At the r²SCAN with spin–orbit coupling level, holes in SrRh2Ga2 (Fddd) (remark: The undoped crystal's own electrons and holes change the coefficient by 10 μV/K or more up to 10¹⁹ per cm³ at 300 K, up to 10²⁰ at 600 K and up to 10²¹ at 900 K, and the second set's often at heavier doping and lower temperature too. Those values, of which some even have their sign reversed, hang on the gap, and on giving electrons and holes the same relaxation time. HSE06 gives these bands a gap of 0.05 eV) shows a thermopower at 600 K for a doping level of 1e+18 cm⁻³ of -36 uV/K, a thermopower at 600 K for a doping level of 1e+19 cm⁻³ of -18 uV/K, a thermopower at 600 K for a doping level of 1e+20 cm⁻³ of 119 uV/K and a thermopower at 600 K for a doping level of 1e+21 cm⁻³ of 112 uV/K.